First-principles data

## Na₂MgUTe₄ (P2/m, monoclinic)
r2SCAN+rVV10 results
unit-cell volume (8 atoms): 242.6 Å³
volume per atom: 30.32 Å³

## TiC (P6₃/mmc, hexagonal)
PBEsol results
unit-cell volume (4 atoms): 47.27 Å³